Calculated properties

1. alpha-bismuth telluride: r2SCAN+rVV10 (s$_{11}$ + s$_{12}$) at T = 0 K 14.9 1/TPa, compliance coefficient S13 (0 K) -8.58 1/TPa, compliance coefficient S33 (0 K) 41.6 1/TPa
2. Mn$_2$LaGe$_2$ (space group I4/mmm, #139): DFT-r2SCAN (s$_{11}$ + s$_{12}$) at T = 0 K 6.41 1/TPa, compliance coefficient S13 (0 K) -2.47 1/TPa, compliance coefficient S33 (0 K) 10.0 1/TPa
3. In$_5$IrLa (space group P4/mmm, #123): DFT-r2SCAN (s$_{11}$ + s$_{12}$) at T = 0 K 6.90 1/TPa, compliance coefficient S13 (0 K) -2.61 1/TPa, compliance coefficient S33 (0 K) 9.82 1/TPa
4. orthorhombic magnesium silicon nitride (space group Pna2$_1$, #33): DFT-r2SCAN compliance coefficient S11 (0 K) 3.90 1/TPa, compliance coefficient S22 (0 K) 4.37 1/TPa, compliance coefficient S33 (0 K) 3.42 1/TPa, compliance coefficient S12 (0 K) -1.70 1/TPa, compliance coefficient S13 (0 K) -0.27 1/TPa, compliance coefficient S23 (0 K) -1.10 1/TPa
5. titanium diphosphide (space group Pnma, #62): DFT-r2SCAN compliance coefficient S11 (0 K) 4.52 1/TPa, compliance coefficient S22 (0 K) 4.22 1/TPa, compliance coefficient S33 (0 K) 3.66 1/TPa, compliance coefficient S12 (0 K) -0.79 1/TPa, compliance coefficient S13 (0 K) -0.89 1/TPa, compliance coefficient S23 (0 K) -0.73 1/TPa
6. barium tetratitanate (space group Pmmn, #59): DFT-r2SCAN compliance coefficient S11 (0 K) 4.77 1/TPa, compliance coefficient S22 (0 K) 5.63 1/TPa, compliance coefficient S33 (0 K) 5.42 1/TPa, compliance coefficient S12 (0 K) -1.85 1/TPa, compliance coefficient S13 (0 K) -1.46 1/TPa, compliance coefficient S23 (0 K) -1.24 1/TPa
7. Ru$_3$W (space group P$\bar{6}$m2, #187): DFT-r2SCAN (s$_{11}$ + s$_{12}$) at T = 0 K 1.57 1/TPa, compliance coefficient S13 (0 K) -0.50 1/TPa, compliance coefficient S33 (0 K) 1.96 1/TPa
8. BaAl$_2$O$_7$B$_2$ (space group R32, #155): DFT-r2SCAN (s$_{11}$ + s$_{12}$) at T = 0 K 5.93 1/TPa, compliance coefficient S13 (0 K) -3.43 1/TPa, compliance coefficient S33 (0 K) 12.5 1/TPa